Calculated properties

- Mn2Ni3Ge [R-3m]: DFT (r2SCAN) nearest neighbours (Ni–Ge) 2.33 Å, nearest neighbours (Mn–Mn) 2.74 Å
- Rb3TlTe2 [Ibam]: r2SCAN+rVV10 nearest neighbours (Tl–Te) 3.45 Å, nearest neighbours (Rb–Te) 3.54 Å
- C6H4CuN2O10 [C2/c]: r2SCAN+rVV10 nearest neighbours (O–H) 0.97 Å, nearest neighbours (O–N) 1.23 Å, nearest neighbours (C–O) 1.24 Å, nearest neighbours (C–C) 1.40 Å, nearest neighbours (Cu–O) 1.97 Å
- CsNaPbCl6 [P312]: r2SCAN+rVV10 nearest neighbours (Pb–Cl) 2.55 Å, nearest neighbours (Na–Cl) 2.76 Å, nearest neighbours (Cs–Cl) 3.43 Å